{"formula": "Ga₄Co₅Cr(110) surface", "sg": "No. 123", "case": "4.0 Å thick", "xc": "PBEsol+DMFT", "electronic specific-heat coefficient γ [mJ/(mol K²)]": 102.2}
{"formula": "Ni₄Sr₂Si₃", "sg": "No. 119", "case": "in the unit cell of Sr₂Pt₄Si₃", "xc": "PBEsol+DMFT", "electronic specific-heat coefficient γ [mJ/(mol K²)]": 34.578}